DFT results

When Sr5In2Bi6 (Pbam) is calculated with r²SCAN+rVV10, the bulk modulus is 33 GPa. When CuIr2O6 (P321) is calculated with r2SCAN (remark: metallic, and in good metals electrons carry most of the heat), the B/G is 2.34, the longitudinal speed of sound is 6.28 km s⁻¹, the shear wave velocity is 3.27 km s⁻¹, the average acoustic velocity is 3.66 km s⁻¹, the characteristic Debye temperature Θ is 505 K and the amorphous limit of the lattice thermal conductivity is 1.5 W/(m K).